Al<sub>4</sub>Nb<sub>4</sub>Si<sub>2</sub>C<sub>9</sub> (space group P-3m1) was studied in r2SCAN meta-GGA, where its theoretical density equals 5.07 g/cm3, its decomposition energy ΔE<sub>d</sub> (compound minus competing phases) equals 59 meV atom⁻¹, its E<sub>coh</sub> equals 6.56 eV/atom and its electronic density of states at the Fermi level N(E<sub>F</sub>) equals 0.15 per eV per atom.
Mo<sub>2</sub>LiO<sub>4</sub> (space group P-1) was studied in r2SCAN meta-GGA, where its theoretical density equals 5.82 g/cm3, its decomposition energy ΔE<sub>d</sub> (compound minus competing phases) equals 29 meV atom⁻¹ and its E<sub>coh</sub> equals 5.54 eV/atom.
Ga<sub>2</sub>AsSeBr (space group Cmc2<sub>1</sub>) was studied in rev-vdW-DF2, where its theoretical density equals 4.71 g/cm3 and its decomposition energy ΔE<sub>d</sub> (compound minus competing phases) equals 16 meV atom⁻¹.
Within r2SCAN meta-GGA, PdK<sub>2</sub>Te<sub>2</sub> (space group Immm) is found to have a theoretical density of 4.45 g/cm3 and a decomposition energy ΔE<sub>d</sub> (compound minus competing phases) of -32 meV atom⁻¹.